We ran HSE06 on NaUO3Cl in P2_1/m, no. 11 and found that its calculated band gap is 3.78 eV.